DFT results

We ran r2SCAN meta-GGA on CaPt$_2$Zn$_3$ in Cmcm and found that its ΔH$_f$ is -0.6 eV per atom.
When CuPt-ordered InGaP$_2$ in R3m is calculated with r2SCAN meta-GGA, the ΔH$_f$ is -0.4 eV per atom.
When HfBe$_5$ in P6/mmm is calculated with r2SCAN meta-GGA, the ΔH$_f$ is -0.3 eV per atom.
When Tl$_2$PdSe$_2$ in Pbam is calculated with r²SCAN+rVV10, the ΔH$_f$ is -0.4 eV per atom.
When BeSn(BO3)F in P3 is calculated with r²SCAN+rVV10, the ΔH$_f$ is -2.5 eV per atom.
We ran DFT-LDA on In$_4$P$_3$Bi in I$\bar{4}$2m and found that its ΔH$_f$ is -0.1 eV per atom.
When La$_3$SbO$_4$Cl$_4$ in Pmm2 is calculated with HSE06 hybrid DFT, the ΔH$_f$ is -2.8 eV per atom.
When Ti$_2$ZnN MAX phase is calculated with r2SCAN meta-GGA, the ΔH$_f$ is -1.1 eV per atom.
When PdHg$_2$ in P4/mmm is calculated with GGA-PBEsol, the ΔH$_f$ is -0.2 eV per atom.
We ran r2SCAN meta-GGA on EuWO4 in I41/a and found that its ΔH$_f$ is -2.9 eV per atom.
We ran r²SCAN+rVV10 on KIn$_2$Br$_3$ in Cmcm and found that its ΔH$_f$ is -1.1 eV per atom.
We ran r2SCAN meta-GGA on LiSbS$_2$ in C2/c and found that its ΔH$_f$ is -0.8 eV per atom.